Computed values

| formula | symmetry | system | method | remark | result |
|---|---|---|---|---|---|
| NbTa2Fe3 | P4/mmm, #123 | - | hybrid DFT (HSE06) | - | density of states within about 0.2 eV of the Fermi level 0.525 states/eV per atom; spin polarisation near the Fermi level 34.53 %; largest spin moment on one atom 2.169 μB |
| Ir6Sn5Bi | P31m | - | DFT (r2SCAN) | - | net magnetic moment 0.00 μB per atom |
| Cs2NiFeS4 | Fddd | - | r2SCAN+rVV10 | - | volume 28.2 Å³ per atom |
| NaRhBr4 | C2/m, #12 | - | hybrid DFT (HSE06) | - | calculated layer band gap 2.03 eV |
| SiTe | Cm | - | r2SCAN+rVV10 | elastically unstable | elastic constant (C11) 36.8 GPa; elastic constant (C12) 17.5 GPa; elastic constant (C13) 27.4 GPa; elastic constant (C22) 24.4 GPa; elastic constant (C23) 2.3 GPa; elastic constant (C33) 60.7 GPa |
| YPdZn | Pnma, #62 | - | DFT (r2SCAN) | - | states at the Fermi level per eV per atom of its element (Y 4d) 0.75; states at the Fermi level per eV per atom of its element (Pd 4d) 0.12; states at the Fermi level per eV per atom of its element (Zn 3d) 0.007 |
| V5Ni | P2/m, #10 | (001)-plane biaxial strain: +1.5% | DFT (r2SCAN) | - | lowest optical phonon at the zone centre (negative if imaginary) 139.8 cm⁻¹ |
| AgMnCrCl6 | P-31c | - | r2SCAN+U | - | calculated band gap 1.72 eV |